## tetragonal Cs3MnH5 (I4/mcm, tetragonal)
HSE06 with independent particles, at long wavelengths results
Δn(ω→0) (IPA on HSE06 bands): 0.010
HSE06 independent-particle refractive index in the long-wavelength limit: 1.72